| Formula | Space group | Functional | Unit cell volume [Å³] | Number of formula units Z |
|---|---|---|---|---|
| Cd2GeSiP4 | I-4 | GGA-PBEsol | 344.9 | 2 |
| HfNbSe2Te2 | No. 164 | LDA | 141.6 | 1 |